First-principles data

r2SCAN + SOC gives holes in MgB12C2 (Imma) a peak relaxation-time-normalized power factor at 300 K of 23 ×10¹⁰ W/(m K² s), a peak relaxation-time-normalized power factor at 600 K of 56 ×10¹⁰ W/(m K² s) and a peak relaxation-time-normalized power factor at 900 K of 81 ×10¹⁰ W/(m K² s). r2SCAN + SOC gives holes in Mg2SnF6 (P-31m) a maximum power factor per unit relaxation time (PF/τ) for Seebeck magnitudes ≥ 100 μV/K at 300 K of 11 ×10¹⁰ W/(m K² s). r2SCAN + SOC predicts that hole transport in cadmium beryllium sulfide CdBeS2 (Pmc21) has a peak relaxation-time-normalized power factor at 300 K of 5.9 ×10¹⁰ W/(m K² s), a peak relaxation-time-normalized power factor at 600 K of 18 ×10¹⁰ W/(m K² s) and a peak relaxation-time-normalized power factor at 900 K of 36 ×10¹⁰ W/(m K² s). r2SCAN + SOC predicts that electrons in α-Zr2O(PO4)2 (C2/m) has a peak relaxation-time-normalized power factor at 300 K of 9.8 ×10¹⁰ W/(m K² s), a peak relaxation-time-normalized power factor at 600 K of 14 ×10¹⁰ W/(m K² s) and a peak relaxation-time-normalized power factor at 900 K of 16 ×10¹⁰ W/(m K² s). HSE06 + SOC gives hole transport in C3H9Li2NO7S (P-1) (remark: The holes are so heavy that they may hop rather than move in bands, which the calculation assumes) a peak relaxation-time-normalized power factor at 300 K of 1.4 ×10¹⁰ W/(m K² s), a peak relaxation-time-normalized power factor at 600 K of 2.0 ×10¹⁰ W/(m K² s) and a peak relaxation-time-normalized power factor at 900 K of 2.0 ×10¹⁰ W/(m K² s). r2SCAN + SOC gives conduction electrons in Ag2In2TeS3 (C2) (remark: The undoped crystal's own electrons and holes change the coefficient by 10 μV/K or more up to 10¹⁸ per cm³ at 900 K, and the second set's often at heavier doping and lower temperature too. Those values hang on the gap, and on giving electrons and holes the same relaxation time. r2SCAN usually makes a gap too narrow. HSE06 gives these bands a gap of 1.29 eV) a peak relaxation-time-normalized power factor at 300 K of 1.3 ×10¹⁰ W/(m K² s), a peak relaxation-time-normalized power factor at 600 K of 3.6 ×10¹⁰ W/(m K² s) and a peak relaxation-time-normalized power factor at 900 K of 6.6 ×10¹⁰ W/(m K² s). HSE06 + SOC gives hole transport in Ca2BN2H (Pnma) a maximum power factor per unit relaxation time (PF/τ) for Seebeck magnitudes ≥ 100 μV/K at 300 K of 11 ×10¹⁰ W/(m K² s). HSE06 + SOC predicts that holes in Ba4SeS3 (Cmmm) has a maximum power factor per unit relaxation time (PF/τ) for Seebeck magnitudes ≥ 100 μV/K at 300 K of 16 ×10¹⁰ W/(m K² s). r2SCAN + SOC predicts that electrons in HgZn3S4 (Pmn21) has a peak relaxation-time-normalized power factor at 300 K of 1.7 ×10¹⁰ W/(m K² s), a peak relaxation-time-normalized power factor at 600 K of 4.5 ×10¹⁰ W/(m K² s) and a peak relaxation-time-normalized power factor at 900 K of 8.0 ×10¹⁰ W/(m K² s). r2SCAN + SOC gives hole transport in Zn2Ge2As3P (C2) (remark: The undoped crystal's own electrons and holes change the coefficient by 10 μV/K or more up to 10¹⁸ per cm³ at 900 K, and the second set's often at heavier doping and lower temperature too. Those values hang on the gap, and on giving electrons and holes the same relaxation time. r2SCAN usually makes a gap too narrow. HSE06 gives these bands a gap of 1.30 eV) a peak relaxation-time-normalized power factor at 300 K of 9.5 ×10¹⁰ W/(m K² s), a peak relaxation-time-normalized power factor at 600 K of 33 ×10¹⁰ W/(m K² s) and a peak relaxation-time-normalized power factor at 900 K of 63 ×10¹⁰ W/(m K² s). HSE06 + SOC predicts that electrons in MgSnAsP (Cc) has a peak relaxation-time-normalized power factor at 300 K of 16 ×10¹⁰ W/(m K² s), a peak relaxation-time-normalized power factor at 600 K of 51 ×10¹⁰ W/(m K² s) and a peak relaxation-time-normalized power factor at 900 K of 86 ×10¹⁰ W/(m K² s). HSE06 + SOC gives holes in InAlS3 (Cmc21) a peak relaxation-time-normalized power factor at 300 K of 20 ×10¹⁰ W/(m K² s), a peak relaxation-time-normalized power factor at 600 K of 40 ×10¹⁰ W/(m K² s) and a peak relaxation-time-normalized power factor at 900 K of 55 ×10¹⁰ W/(m K² s). HSE06 + SOC predicts that holes in normal spinel Mg2SnO4 (Fd-3m) has a peak relaxation-time-normalized power factor at 300 K of 28 ×10¹⁰ W/(m K² s), a peak relaxation-time-normalized power factor at 600 K of 57 ×10¹⁰ W/(m K² s) and a peak relaxation-time-normalized power factor at 900 K of 73 ×10¹⁰ W/(m K² s). r2SCAN + SOC predicts that conduction electrons in Ag3Sc(AsO4)2 (C2/m) has a peak relaxation-time-normalized power factor at 300 K of 2.6 ×10¹⁰ W/(m K² s), a peak relaxation-time-normalized power factor at 600 K of 7.2 ×10¹⁰ W/(m K² s) and a peak relaxation-time-normalized power factor at 900 K of 13 ×10¹⁰ W/(m K² s). HSE06 + SOC predicts that hole transport in gallium aluminum arsenide GaAl3As4 (P-43m) has a peak relaxation-time-normalized power factor at 300 K of 9.0 ×10¹⁰ W/(m K² s), a peak relaxation-time-normalized power factor at 600 K of 34 ×10¹⁰ W/(m K² s) and a peak relaxation-time-normalized power factor at 900 K of 69 ×10¹⁰ W/(m K² s). r2SCAN + SOC gives conduction electrons in Na2B2O4(OH)4·6H2O (P-1) a peak relaxation-time-normalized power factor at 300 K of 7.3 ×10¹⁰ W/(m K² s), a peak relaxation-time-normalized power factor at 600 K of 15 ×10¹⁰ W/(m K² s) and a peak relaxation-time-normalized power factor at 900 K of 19 ×10¹⁰ W/(m K² s). HSE06 + SOC predicts that conduction electrons in Ag4TeO5 (I4/m) has a peak relaxation-time-normalized power factor at 300 K of 2.9 ×10¹⁰ W/(m K² s), a peak relaxation-time-normalized power factor at 600 K of 8.0 ×10¹⁰ W/(m K² s) and a peak relaxation-time-normalized power factor at 900 K of 14 ×10¹⁰ W/(m K² s). HSE06 + SOC predicts that hole transport in antiperovskite Sc3TlC has a maximum power factor per unit relaxation time (PF/τ) for Seebeck magnitudes ≥ 100 μV/K at 600 K of 18 ×10¹⁰ W/(m K² s). HSE06 + SOC predicts that hole transport in Cd2GeSiP4 (I-4) has a maximum power factor per unit relaxation time (PF/τ) for Seebeck magnitudes ≥ 100 μV/K at 300 K of 13 ×10¹⁰ W/(m K² s). r2SCAN + SOC predicts that electrons in CdSiP2 (I-42d) has a maximum power factor per unit relaxation time (PF/τ) for Seebeck magnitudes ≥ 100 μV/K at 300 K of 2.6 ×10¹⁰ W/(m K² s), a maximum power factor per unit relaxation time (PF/τ) for Seebeck magnitudes ≥ 100 μV/K at 600 K of 26 ×10¹⁰ W/(m K² s) and a maximum power factor per unit relaxation time (PF/τ) for Seebeck magnitudes ≥ 100 μV/K at 900 K of 52 ×10¹⁰ W/(m K² s). HSE06 + SOC predicts that hole transport in magnesium zirconium trioxide (MgZrO3) (R-3) has a peak relaxation-time-normalized power factor at 300 K of 36 ×10¹⁰ W/(m K² s), a peak relaxation-time-normalized power factor at 600 K of 36 ×10¹⁰ W/(m K² s) and a peak relaxation-time-normalized power factor at 900 K of 34 ×10¹⁰ W/(m K² s). HSE06 + SOC gives conduction electrons in strontium magnesium hydride Sr2Mg3H10 (C2/m) a peak relaxation-time-normalized power factor at 300 K of 7.1 ×10¹⁰ W/(m K² s), a peak relaxation-time-normalized power factor at 600 K of 16 ×10¹⁰ W/(m K² s) and a peak relaxation-time-normalized power factor at 900 K of 26 ×10¹⁰ W/(m K² s). HSE06 + SOC gives conduction electrons in germanium (Ge) (P43212) a peak relaxation-time-normalized power factor at 300 K of 40 ×10¹⁰ W/(m K² s), a peak relaxation-time-normalized power factor at 600 K of 99 ×10¹⁰ W/(m K² s) and a peak relaxation-time-normalized power factor at 900 K of 150 ×10¹⁰ W/(m K² s). HSE06 + SOC predicts that electrons in Cu2Ga2Se3S (C2) has a peak relaxation-time-normalized power factor at 300 K of 1.4 ×10¹⁰ W/(m K² s), a peak relaxation-time-normalized power factor at 600 K of 3.9 ×10¹⁰ W/(m K² s) and a peak relaxation-time-normalized power factor at 900 K of 7.0 ×10¹⁰ W/(m K² s).